First-principles data

formula & space group & system & method & substitution energy [eV] \\
\hline
Ni3Ti-type Pt3Ti & - & Sn_Ti (site 2 of 2), 1 out of 8 & DFT-PBEsol & 2.06 \\
RbMnO4 & Pnma & Re substituting for Mn, 1 in 4 & r²SCAN+rVV10 & -2.44 \\
MgRh4ZnGa2 & P4/mmm & Hg substituting for Zn, 1 in 4 & hybrid DFT (HSE06) & 1.85 \\
CuPd9Sn2 & P4/mmm, no. 123 & Ni_Pd (site 1 of 4), 1 out of 18 & DFT (r2SCAN) & 0.18 \\